| Compound | Symmetry | System | Functional | Compression modulus [GPa] |
|---|---|---|---|---|
| Mg3Pd2Ag3 | P-62m | - | DFT (PBEsol) | 92 |
| Na1 Nb1 Rb2 S4 | P-1 | - | r2SCAN+rVV10 | 21 |
| Ga3 Hf1 Ir3 Mg3 Ti2 | Imm2 | - | DFT (PBEsol) | 158 |
| F5 La3 O2 | Pnma | - | DFT (r2SCAN) | 61 |
| Al1 Ca2 Ge1 | Amm2 | - | DFT (r2SCAN) | 46 |
| ordered Mg1.5Zn0.5Cu | Cmmm | - | PET-OMat-S (machine-learned potential) | 62 |
| Ca1 Sn1 Zn1 | P6_3mc | - | DFT (r2SCAN) | 52 |
| BaLa4Si3 | I4/mcm | - | DFT (r2SCAN) | 50 |
| Sb1 Sc2 Te3 Y1 | P2_1/m | - | r2SCAN+rVV10 | 46 |
| ordered Hg0.5Zn0.5Se | Pmc2_1 | - | DFT (PBEsol) | 57 |
| Al5 Mn8 V11 | C2/m | - | DFT (PBEsol) | 185 |
| B8 O3 S6 | C2 | - | r2SCAN+rVV10 | 44 |
| Ca1 Ga4 Se7 | Pmn2_1 | - | r2SCAN+rVV10 | 24 |
| Au3Zn8 | C2/m | - | DFT (r2SCAN) | 119 |
| huntite-type SmAl3(BO3)4 | - | - | r2SCAN+rVV10 | 207 |
| Ag2 Al1 Hg1 Sc4 | R-3m | in the Sc4Ag2ZnAl lattice | PET-OMat-S (machine-learned potential) | 91 |